{"formula": "MnS", "sg": "P42/mnm", "xc": "PBEsol", "remark": "not the ground state", "cell volume (Z = 4) [Å³]": 176.7, "volume per atom [Å³]": 22.09}
{"formula": "rhombohedral V2TaN3", "sg": "R32, #155", "xc": "HSE06", "cell volume V (hexagonal axes) [Å³]": 165.1, "number of atoms in the cell": 18}
{"formula": "tetragonal PtNa4O4", "sg": "I4/m, #87", "xc": "PBEsol", "unit cell volume [Å³]": 237.3, "number of formula units Z": 2}
{"formula": "CrMn2Ni", "sg": "Fm-3m", "xc": "PBEsol", "remark": "doubtful", "cell volume V (Z = 4) [Å³]": 180.0}
{"formula": "monoclinic Ba2GeO3", "sg": "P21/c, #14", "xc": "r2SCAN", "unit cell volume (24 atoms) [Å³]": 460.3, "volume per atom [Å³]": 19.18}
{"formula": "arsenopyrite-type FeAsSe", "xc": "r²SCAN+rVV10", "unit cell volume (Z = 4) [Å³]": 186.4}
{"formula": "tetragonal HfRhTe", "sg": "P4/nmm, #129", "xc": "r2SCAN", "unit cell volume [Å³]": 127.9, "number of atoms in the cell": 6}
{"formula": "In2NiS4 thiospinel", "xc": "PET-OMat-S (machine-learned potential)", "unit cell volume (56 atoms) [Å³]": 1172}
{"formula": "cubic Mn3Sb", "sg": "Pm-3m, #221", "xc": "PBEsol", "unit cell volume [Å³]": 53.10, "number of atoms in the cell": 4}
{"formula": "orthorhombic Ni2AlRu6Nb3", "sg": "Immm, #71", "xc": "MACE-MPA-0 (machine-learned potential)", "volume of the conventional unit cell [Å³]": 348.2, "number of formula units Z": 2}
{"formula": "tetragonal Cu2PtPd", "sg": "P4/mmm, #123", "xc": "r²SCAN+SOC", "unit cell volume [Å³]": 53.16, "number of formula units Z": 1, "volume per atom [Å³]": 13.29}
{"formula": "cubic Mn2LiGe", "sg": "Fm-3m, #225", "xc": "r2SCAN", "volume of the unit cell (Z = 4) [Å³]": 223.7, "volume per atom [Å³]": 13.98}
{"formula": "Li6MoO6", "sg": "R-3", "xc": "B1WC", "volume of the conventional unit cell (hexagonal axes, Z = 3) [Å³]": 356.6}
{"formula": "trigonal Ge3Si", "sg": "P3m1, #156", "xc": "PET-OMat-S (machine-learned potential)", "cell volume [Å³]": 183.0, "number of formula units Z": 2, "volume per atom [Å³]": 22.87}
{"formula": "orthorhombic Al3PSe3", "sg": "Pmm2, #25", "xc": "r²SCAN+rVV10", "unit cell volume (7 atoms) [Å³]": 163.6}
{"formula": "AuCu2Co", "sg": "F-43m", "xc": "rVV10", "conventional cell volume (16 atoms) [Å³]": 220.1}